We ran SevenNet-l3i5 (machine-learned potential) on PtFe (R-3m) (remark: not the ground state) and found that its conventional cell volume (hexagonal axes, 12 atoms) is 167.7 Å³.
When NaGeSb (No. 186) is calculated with HSEsol+SOC, the conventional cell volume is 163.5 Å³ and the number of atoms in the cell is 6.
We ran DFT (r2SCAN) on EuSb2TeO8 (No. 5) and found that its conventional cell volume (24 atoms) is 310.6 Å³ and its volume per atom is 12.94 Å³.
We ran GFN1-xTB (tight binding) on TiSi2N4 (No. 122) and found that its conventional cell volume is 289.0 Å³ and its number of formula units Z is 4.
When fluorite-type magnesium fluoride (No. 225) is calculated with AM05, the conventional cell volume is 120.9 Å³ and the number of formula units Z is 4.
When Ga3AlSb4 (No. 215) is calculated with WC, the conventional cell volume is 229.7 Å³ and the number of atoms in the cell is 8.
When NaGe3P3 (No. 26) is calculated with r²SCAN+rVV10, the conventional cell volume (Z = 2) is 311.6 Å³ and the volume per atom is 22.26 Å³.
We ran DFT (r2SCAN) on Lu2FeGa8 (No. 123) and found that its conventional cell volume is 189.2 Å³, its number of atoms in the cell is 11 and its volume per atom is 17.20 Å³.
We ran DFT (r2SCAN) on CaIrIn4 (Pmma) and found that its conventional cell volume is 278.0 Å³ and its number of formula units Z is 2.
When HgCdSSe (No. 186) is calculated with SCAN, the conventional cell volume (8 atoms) is 217.3 Å³.
We ran DFT (PBEsol) on Sc2Pd2PBiO2 (No. 99) and found that its conventional cell volume (Z = 1) is 132.5 Å³.
When Cs4BeBi2 (R-3m) is calculated with DFT (PBEsol), the conventional cell volume (hexagonal axes, Z = 3) is 1058 Å³ and the volume per atom is 50.40 Å³.
We ran hybrid DFT (HSE06) on Cd3Zn3SeTe5 (No. 156) and found that its conventional cell volume is 373.5 Å³ and its number of formula units Z is 1.
When MnP-type iridium monosilicide is calculated with DFT (r2SCAN), the conventional cell volume is 113.0 Å³ and the number of formula units Z is 4.
We ran HSE12s+SOC on CaLiScIn (F-43m) and found that its conventional cell volume is 398.8 Å³, its number of formula units Z is 4 and its volume per atom is 24.93 Å³.
We ran hybrid DFT (HSE06) on Li2ZnCdIn2Se6 (No. 1) and found that its conventional cell volume is 313.9 Å³, its number of atoms in the cell is 12 and its volume per atom is 26.15 Å³.